Within r2SCANh, monoclinic Cu3Bi2Cs3S6 (space group C2/m, No. 12) is found to have a unit-cell volume of 788.8 Å³ and a number of formula units Z of 2.